First-principles data

AuGaO2 (space group P6_3/mmc)
functional: r2SCAN+rVV10
total spin moment: 0.00 μB/formula unit

Co3Ni5Sn4 (space group P3m1)
functional: LDA
remark: doubtful; another spin order may be lower
total spin moment: 1.13 μB/formula unit

Ba4TiRuO8 (space group Cmmm)
functional: r2SCAN
remark: another spin order may be lower
total spin moment: 2.00 μB/formula unit

Mg3HfMn2N6 (space group C2/m)
functional: r2SCAN
remark: not the ground state
total spin moment: 6.0 μB/formula unit

Sn2TeS (space group P2_1/m)
functional: r2SCAN+rVV10
total spin moment: 0.00 μB/formula unit

rock-salt thorium(IV) carbide
functional: PBEsol
total spin moment: 0.00 μB/formula unit

Ni3AuN (space group Pm-3m)
functional: r2SCAN
total spin moment: 0.87 μB/formula unit

TaSbO4 (space group C2/c)
functional: PBE
total spin moment: 0.00 μB/formula unit

LiVF4 (space group I41md)
functional: r2SCAN
total spin moment: 2.00 μB/formula unit

Ga2BrF (space group I-4m2)
functional: HSE06+D3
total spin moment: 0.00 μB/formula unit

Zr2FeIr (space group P4/mmm)
functional: r2SCAN
total spin moment: 1.0 μB/formula unit

Nb6V3Ni3C2 (space group Imm2)
functional: r2SCAN
total spin moment: 0.00 μB/formula unit

spinel zinc thiochromite (space group Fd-3m)
functional: PBE0
total spin moment: 6.00 μB/formula unit

Mn2F5 (space group C2/c)
functional: r2SCAN+U
total spin moment: 0.00 μB/formula unit

Ge2SeS (space group P2_1/m)
functional: r2SCAN
total spin moment: 0.00 μB/formula unit

Ge2TeS (space group Pmc21)
functional: r2SCAN+D4
total spin moment: 0.00 μB/formula unit

Ba2BeTe3 (space group Pnma)
functional: r2SCAN
total spin moment: 0.00 μB/formula unit

Mn3Al10 (space group P63/mmc)
functional: r2SCAN
total spin moment: 0.00 μB/formula unit

LaNi2P2 (space group I4/mmm)
functional: r2SCAN
total spin moment: 0.00 μB/formula unit

Li3B2O4F (space group Amm2)
functional: r2SCAN
total spin moment: 0.00 μB/formula unit

ZrFeP (space group P-62m)
functional: r2SCAN
total spin moment: 0.00 μB/formula unit

monoclinic lanthanum orthotantalate
functional: HSE06
total spin moment: 0.00 μB/formula unit

LiUFe4Sb4 (space group Cmmm)
functional: PBEsol+SOC
remark: another spin order may be lower
total spin moment: 11.22 μB/formula unit

NaGaF4 (space group Cmcm)
functional: r2SCAN
total spin moment: 0.00 μB/formula unit